Simulation summary

Cmcm ZrSi2(010) on P21/c SrNb2O6(010)
functional: r²SCAN+rVV10
shortest interatomic distance across the interface: 2.04 Å
interface dipole barrier: 0.01 eV